First-principles data

[r2SCAN's bands fitted to HSE06's (with spin-orbit coupling)] As1 Cd2 P3 Si2 [No. 5]: E_CBM − E_VBM of the bands used (HSE06+SOC) = 1.90 eV
[HSE06] monoclinic HfO2, Ba_Hf-Lu_Hf pair: metastable (-3/-2) triple acceptor level above the valence band = 1.89 eV, metastable (-3/-2) triple acceptor level below the conduction band = 3.80 eV
[r2SCAN] Ca4 O9 Ta2 [No. 165]: E(VB) − E(VB−1) = 0.00 eV
[r2SCAN] Nb1 P1 V1 [No. 62], (210)-oriented surface: surface energy γ = 1.95 J m⁻²
[r2SCAN+rVV10 shifted to the HSE06 gap] Rb4SrBr6 [R-3c]: n(0) = 1.66, electronic contribution to the dielectric constant = 2.74, optical constant n at 589 nm = 1.68, optical anisotropy Δn in the long-wavelength limit = 0.006, birefringence at a wavelength of 589 nm = 0.006, Abbe's number = 37
[r2SCAN] As2 Pd7 Sb2 Zn1 [No. 139]: N(E_F) with SOC = 0.37 per eV per atom
[r2SCAN] Ag1 In1 Mg2 [No. 123]: incompressibility = 54 GPa
[PBEsol] N2 Nb3 [No. 167]: volume = 12.2 Å^3/atom
[r2SCAN+rVV10] Ba1 K2 Se4 U1 [No. 10]: electric field gradient (EFG) V_zz at barium nuclei = -7.75 ×10²¹ V/m², asymmetry parameter η of the Ba EFG tensor = 0.84, Ba quadrupolar coupling constant C_Q (absolute value) = 44.2 MHz, highest zero-field quadrupole resonance frequency of the Ba nuclei = 24.6 MHz
[r2SCAN+rVV10] C32H30Fe2N4O2 [No. 2]: hull distance = 214 meV/atom, cohesive energy = 5.06 eV per atom, density = 1.67 g/cm³
[HSE06] YCuZnAs2 [P3m1]: computed electronic band gap = 0.46 eV
[r2SCAN] Al2 S3 [No. 9]: C44 = 26.2 GPa, C55 = 23.8 GPa, C66 = 28.0 GPa, C15 = 9.0 GPa, C25 = -10.6 GPa, C35 = -4.5 GPa